Calculated properties

* BaRuAgP [P4/nmm, tetragonal]: r2SCAN V$_{zz}$(Ba) -14.2 ×10²¹ V/m², quadrupole asymmetry parameter for barium 0.00, magnitude of e²qQ/h at the Ba site 80.8 MHz, highest Ba NQR frequency 40.4 MHz, V$_{zz}$(Ru) 5.98 ×10²¹ V/m², quadrupole asymmetry parameter for ruthenium 0.00
* full-Heusler Co$_{2}$FeGa, at a temperature of 600 K: r2SCAN ω at 50% κ$_{ph}$ accumulation 154 1/cm, ω at 90% κ$_{ph}$ accumulation 242 1/cm
* Tb$_{3}$CuSnS$_{7}$ [P6$_{3}$, hexagonal], V$_{Sn}$ center: r2SCAN with HSE06 band edges (remark: 4f levels left out) (0/-2) level relative to the valence band maximum 1.27 eV, (0/-2) level's depth below the conduction band minimum 1.29 eV, (-2/-4) level relative to the valence band maximum 1.75 eV, (-2/-4) level's depth below the conduction band minimum 0.82 eV
* Sr4PbSe5 [I4/m]: MACE-MPA-0 (machine-learned potential) modulus of rigidity (Hill average) 27.52 GPa, isotropic Young's modulus in the Voigt–Reuss–Hill (VRH) scheme 68.35 GPa, stiffness matrix element C11 90.24 GPa, stiffness matrix element C12 23.61 GPa, stiffness matrix element C13 17.76 GPa, stiffness matrix element C33 98.50 GPa
* CoRh$_{4}$Zn$_{2}$Sn [P4/mmm, tetragonal]: r2SCAN interband imaginary permittivity ε″ at 3 eV 14, interband imaginary permittivity ε″ at 5 eV 5.9
* GeSiC [Imm2, orthorhombic]: PET-OMat-S (machine-learned potential) (remark: without LO-TO splitting) ω$_{max}$(Γ) 658 1/cm
* Pt$_{4}$Cu$_{2}$In$_{2}$B [I4/mmm, tetragonal]: r2SCAN unscreened free-carrier plasma energy ħω_p 5.53 eV, smallest principal Drude plasma energy ħω_p 4.92 eV, position of the lowest plasmon resonance 13.92 eV, absorptance averaged over the solar spectrum in the opaque limit 40 %, VLT (10 nm film) 26 %, spectral extent of optical hyperbolicity 0.00 eV
* NbVFe [Imma, orthorhombic]: r2SCAN interband imaginary permittivity ε″ at 0.5 eV 53, interband imaginary permittivity ε″ at 0.75 eV 44, interband imaginary permittivity ε″ at 1 eV 44, interband imaginary permittivity ε″ at 1.25 eV 41, interband imaginary permittivity ε″ at 1.5 eV 36, interband imaginary permittivity ε″ at 2 eV 37